## AgZn2AlSe4 (I-42m)
hybrid DFT (HSE06) results
total magnetic moment: 0.00 μB per formula unit

## Fe5Ni (C2/m)
DFT (PBE) results
remark: another spin order may be lower
total magnetic moment: 13.61 μB per formula unit